DFT results

| formula | space group | theory | result |
|---|---|---|---|
| Cu2PtS4 | Imma | r2SCAN | Cu 3d electron count per atom (filled states) 9.5; Cu 3d-band center vs. E<sub>F</sub> (occupied states) -2.78 eV; Pt 5d electron count per atom (filled states) 8.2; Pt 5d-band center vs. E<sub>F</sub> (occupied states) -4.43 eV; S 3p electron count per atom (filled states) 4.6; S 3p-band center vs. E<sub>F</sub> (occupied states) -3.78 eV |
| Ca<sub>2</sub>Pt<sub>2</sub>In | Immm, orthorhombic | r2SCAN | Pt 5d electron count per atom (filled states) 9.3; Pt 5d-band center vs. E<sub>F</sub> (occupied states) -3.20 eV; In 5s electron count per atom (filled states) 1.5; In 5s-band center vs. E<sub>F</sub> (occupied states) -5.93 eV; In 5p electron count per atom (filled states) 2.6; In 5p-band center vs. E<sub>F</sub> (occupied states) -2.83 eV |
| La<sub>3</sub>Au<sub>7</sub>Si<sub>4</sub> | C2/m, monoclinic | r2SCAN | La 5d electron count per atom (filled states) 2.3; La 5d-band center vs. E<sub>F</sub> (occupied states) -3.03 eV; La 4f electron count per atom (filled states) 0.2; La 4f-band center vs. E<sub>F</sub> (occupied states) -2.36 eV; Au 5d electron count per atom (filled states) 9.6; Au 5d-band center vs. E<sub>F</sub> (occupied states) -5.05 eV |
| KNiRuCl<sub>6</sub> | P312, trigonal | r2SCAN+U+rVV10 | Cl 3p electron count per atom (filled states) 5.5; Cl 3p-band center vs. VBM (occupied states) -3.40 eV |
| Y<sub>2</sub>Zn<sub>2</sub>In<sub>3</sub> | Cmcm, orthorhombic | r2SCAN | In 5p electron count per atom (filled states) 2.7; In 5p-band center vs. E<sub>F</sub> (occupied states) -2.51 eV |
| CaAu<sub>4</sub>Ga<sub>2</sub>Sn | R-3m, rhombohedral | r2SCAN | Au 5d electron count per atom (filled states) 9.6; Au 5d-band center vs. E<sub>F</sub> (occupied states) -4.94 eV; Ga 4s electron count per atom (filled states) 1.5; Ga 4s-band center vs. E<sub>F</sub> (occupied states) -6.48 eV; Ga 4p electron count per atom (filled states) 2.4; Ga 4p-band center vs. E<sub>F</sub> (occupied states) -3.71 eV |
| Y4InTe2Se | P2/m | r2SCAN+rVV10 | Y 4d electron count per atom (filled states) 2.1; Y 4d-band center vs. E<sub>F</sub> (occupied states) -2.93 eV; In 5s electron count per atom (filled states) 1.2; In 5s-band center vs. E<sub>F</sub> (occupied states) -5.68 eV; In 5p electron count per atom (filled states) 2.6; In 5p-band center vs. E<sub>F</sub> (occupied states) -1.36 eV |
| Tb<sub>3</sub>Rh<sub>3</sub>Ga<sub>8</sub> | Immm, orthorhombic | r2SCAN | Tb 5d electron count per atom (filled states) 2.1; Tb 5d-band center vs. E<sub>F</sub> (occupied states) -2.63 eV; Rh 4d electron count per atom (filled states) 8.3; Rh 4d-band center vs. E<sub>F</sub> (occupied states) -2.59 eV; Ga 4s electron count per atom (filled states) 1.0; Ga 4s-band center vs. E<sub>F</sub> (occupied states) -6.93 eV |
| PbAlBrCl<sub>4</sub> | C2/m, monoclinic | r2SCAN+rVV10 | Pb 6s electron count per atom (filled states) 2.0; Pb 6s-band center vs. VBM (occupied states) -5.96 eV; Pb 6p electron count per atom (filled states) 1.3; Al 3p electron count per atom (filled states) 1.4; Br 4p electron count per atom (filled states) 5.4; Br 4p-band center vs. VBM (occupied states) -0.78 eV |
| Sr<sub>2</sub>CuO<sub>2</sub>F<sub>2</sub> | I4/mmm, tetragonal | r2SCAN+U | Cu 3d electron count per atom (filled states) 9.2; Cu 3d-band center vs. VBM (occupied states) -3.75 eV; O 2p electron count per atom (filled states) 5.3; O 2p-band center vs. VBM (occupied states) -2.68 eV; F 2p electron count per atom (filled states) 5.8; F 2p-band center vs. VBM (occupied states) -4.87 eV |
| MgZr<sub>6</sub>Sb<sub>2</sub> | P-62m, hexagonal | r2SCAN | Zr 4d electron count per atom (filled states) 3.2; Zr 4d-band center vs. E<sub>F</sub> (occupied states) -1.29 eV; Sb 5s electron count per atom (filled states) 1.5; Sb 5s-band center vs. E<sub>F</sub> (occupied states) -10.07 eV; Sb 5p electron count per atom (filled states) 3.7; Sb 5p-band center vs. E<sub>F</sub> (occupied states) -3.44 eV |
| Ta4VRu5 | P4/mmm | r2SCAN | Ta 5d electron count per atom (filled states) 3.8; Ta 5d-band center vs. E<sub>F</sub> (occupied states) -3.26 eV; V 3d electron count per atom (filled states) 3.7; V 3d-band center vs. E<sub>F</sub> (occupied states) -2.93 eV; Ru 4d electron count per atom (filled states) 7.3; Ru 4d-band center vs. E<sub>F</sub> (occupied states) -3.32 eV |
| Sc<sub>4</sub>AuC<sub>2</sub>S | P-6m2, hexagonal | r2SCAN | S 3p electron count per atom (filled states) 4.8; S 3p-band center vs. E<sub>F</sub> (occupied states) -4.19 eV |
| NH<sub>4</sub>Zr<sub>2</sub>(PO<sub>4</sub>)<sub>3</sub> | R3c, rhombohedral | r2SCAN | N 2p electron count per atom (filled states) 4.2; N 2p-band center vs. VBM (occupied states) -7.40 eV; H 1s electron count per atom (filled states) 0.4; H 1s-band center vs. VBM (occupied states) -7.41 eV; Zr 4d electron count per atom (filled states) 1.7; Zr 4d-band center vs. VBM (occupied states) -3.89 eV |
| C<sub>18</sub>H<sub>20</sub>N<sub>2</sub>Se<sub>2</sub> | P-1, triclinic | r2SCAN+rVV10 | C 2p electron count per atom (filled states) 2.8; C 2p-band center vs. VBM (occupied states) -5.39 eV; H 1s electron count per atom (filled states) 0.7; H 1s-band center vs. VBM (occupied states) -6.04 eV; N 2p electron count per atom (filled states) 3.4; N 2p-band center vs. VBM (occupied states) -3.78 eV |
| Th3Bi4 | I-43d | r2SCAN+rVV10 | Th 6d electron count per atom (filled states) 2.6; Th 5f electron count per atom (filled states) 0.5; Th 5f-band center vs. VBM (occupied states) -1.25 eV; Bi 6s electron count per atom (filled states) 1.6; Bi 6s-band center vs. VBM (occupied states) -10.68 eV; Bi 6p electron count per atom (filled states) 3.5 |
| TlPF<sub>6</sub> | R-3m, rhombohedral | r2SCAN | Tl 6s electron count per atom (filled states) 2.0; Tl 6s-band center vs. VBM (occupied states) -0.84 eV; Tl 6p electron count per atom (filled states) 0.3; Tl 6p-band center vs. VBM (occupied states) -3.41 eV; P 3p electron count per atom (filled states) 0.8; P 3p-band center vs. VBM (occupied states) -6.17 eV |
| NaCoHP<sub>2</sub>O<sub>7</sub> | P1, triclinic | r2SCAN+U | Co 3d electron count per atom (filled states) 7.2; Co 3d-band center vs. VBM (occupied states) -2.16 eV; H 1s electron count per atom (filled states) 0.4; H 1s-band center vs. VBM (occupied states) -8.48 eV; P 3p electron count per atom (filled states) 1.1; P 3p-band center vs. VBM (occupied states) -6.10 eV |
| Gd<sub>4</sub>Zr<sub>3</sub>O<sub>12</sub> | P-1, triclinic | r2SCAN | Gd 5d electron count per atom (filled states) 1.2; Gd 5d-band center vs. VBM (occupied states) -2.52 eV; Gd 4f electron count per atom (filled states) 7.1; Gd 4f-band center vs. VBM (occupied states) -1.93 eV; Zr 4d electron count per atom (filled states) 1.7; Zr 4d-band center vs. VBM (occupied states) -2.95 eV |
| Y<sub>5</sub>CuAu<sub>4</sub> | P4/mmm, tetragonal | r2SCAN | Y 4d electron count per atom (filled states) 2.2; Y 4d-band center vs. E<sub>F</sub> (occupied states) -2.45 eV; Cu 3d electron count per atom (filled states) 9.7; Cu 3d-band center vs. E<sub>F</sub> (occupied states) -3.00 eV; Au 5d electron count per atom (filled states) 9.6; Au 5d-band center vs. E<sub>F</sub> (occupied states) -5.07 eV |
| Ba<sub>3</sub>SnTa<sub>2</sub>O<sub>9</sub> | P-3m1, trigonal | r2SCAN | Ba 5p electron count per atom (filled states) 5.9; Ba 5p-band center vs. VBM (occupied states) -13.18 eV; Sn 5s electron count per atom (filled states) 1.7; Sn 5s-band center vs. VBM (occupied states) -4.45 eV; Sn 5p electron count per atom (filled states) 1.0; Sn 5p-band center vs. VBM (occupied states) -5.51 eV |
| SrEuZn2O2S2 | P3m1 | r2SCAN | O 2p electron count per atom (filled states) 5.2; O 2p-band center vs. E<sub>F</sub> (occupied states) -4.90 eV; S 3p electron count per atom (filled states) 5.1; S 3p-band center vs. E<sub>F</sub> (occupied states) -5.44 eV |
| SrPdAuZn | R3m | r2SCAN | Pd 4d electron count per atom (filled states) 9.7; Pd 4d-band center vs. E<sub>F</sub> (occupied states) -2.74 eV; Au 5d electron count per atom (filled states) 9.8; Au 5d-band center vs. E<sub>F</sub> (occupied states) -4.78 eV; Zn 3d electron count per atom (filled states) 10; Zn 3d-band center vs. E<sub>F</sub> (occupied states) -7.40 eV |
| LuZrGe<sub>4</sub> | Amm2, orthorhombic | r2SCAN | Ge 4s electron count per atom (filled states) 1.4; Ge 4s-band center vs. E<sub>F</sub> (occupied states) -8.59 eV; Ge 4p electron count per atom (filled states) 2.7; Ge 4p-band center vs. E<sub>F</sub> (occupied states) -3.20 eV |